Calculated properties

YLa$_3$Te$_6$ in Pnnm, No. 58; r2SCAN+rVV10; energy above the convex hull 0.0 meV/atom; atomisation energy per atom 5.04 eV/atom; calculated density 6.28 g/cc; formation energy with SOC -1.830 eV/atom